Simulation summary

ZnO(101̄0)–Hf₂Ga interface; r²SCAN; interfacial energy per unit area (γ_int): -3.24 J/m^2
monoclinic AgNbO₈P₂ (C2/m), electrons; r²SCAN+SOC; Seebeck coefficient at room temperature and a carrier concentration of 1e+18 cm⁻³: -614 μV/K; Seebeck coefficient at room temperature and a carrier concentration of 1e+19 cm⁻³: -416 μV/K; Seebeck coefficient at room temperature and a carrier concentration of 1e+20 cm⁻³: -229 μV/K; Seebeck coefficient at room temperature and a carrier concentration of 1e+21 cm⁻³: -91 μV/K
Ba2UCoS6 (Fm-3m); SevenNet-l3i5 (machine-learned potential); bulk modulus: 62 GPa
triclinic Cr₃O₂₄P₆Sb (P1); HSE; largest sphere-integrated Cr moment magnitude: 1.71 μ_B
monoclinic GeSr₂Zn₂ (C2/m); r²SCAN; reflection dip wavelength λ_dip: 390 nm; dip reflectivity R_dip: 38 %
WFeCo (Imma); r²SCAN; colour parameter L*: 80; CIELAB a* (+ red, − green): -1; color parameter b*: 1; chroma (C*_ab): 2
tetragonal InMoTi₂ (P4/mmm); r²SCAN; reflectance at 450 nm: 53 %; reflectance at 550 nm: 55 %; reflectance at 633 nm: 53 %; reflectance at 650 nm: 53 %
NiSi₂(110) (Fm3̄m) contact to InNbO₄(110) (P2/c); r²SCAN+rVV10 with HSE06 band edges (remark: this method failed a lab check: a barrier's change between two metals on one substrate); electron injection barrier: 1.52 eV; hole injection barrier: 3.35 eV
cubic NaPrTe₂ (Fd3̄m), V(Pr) center; r²SCAN+rVV10 with HSE06 band edges (remark: further charges may be stable); non-4f unpaired-electron count for net charge +3: 0.00; non-4f unpaired-electron count for net charge +2: 1; non-4f unpaired-electron count for net charge +1: 0.00; non-4f unpaired-electron count for net charge -2: 1; non-4f unpaired-electron count for net charge -3: 0.00
Ti2VRh (P4/mmm); GGA-PBEsol; bulk modulus: 181 GPa
monoclinic AgAlSe₃Zn (Cm); HSE; softest optical mode frequency at q = 0 (negative if unstable): 41.45 cm-1
PdCr6S8 (R-3); r²SCAN; T_MFA: 624 K; Θ_CW: -465 K
monoclinic Ba₂CaS₄Sr (P2/m), uniaxial [100] strain of +2.25%; sX-LDA; theoretical bandgap: 2.5 eV
LaFeCoSi2 (I-4m2); r²SCAN; Néel point: 265 K; T_MFA: 568 K; Θ_CW: -1130 K; total magnon bandwidth W_mag: 373 meV
orthorhombic C₃Ta₂Zr (Immm), (011) surface plane, top layer Zr, then C and, on the other side, top layer C, then Ta, C and Ta; r²SCAN; surface energy γ̄ (mean of top and bottom surfaces): 3.01 J/m^2; azimuthally averaged mean surface stress (tensile > 0): 1.9 N/m
cubic PdSiSr (P2₁3); HSE06+SOC; S_undoped(300 K): 8 μV/K; S_undoped(600 K): 17 μV/K; S_undoped(900 K): 25 μV/K